DFT results

crystal & symmetry & theory & calculated offset of the absorption onset above the band gap [eV] & direct absorption edge (α = 10 μm⁻¹) [eV] & direct contribution to the absorption coefficient at 589 nm [per μm] & theoretical maximum power conversion efficiency of a 0.5 μm thick solar cell from direct absorption [%] \\
\hline
PtSe & P42/m & r²SCAN shifted to the HSE06 gap & 0.58 & 1.85 & 25 & 19.6 \\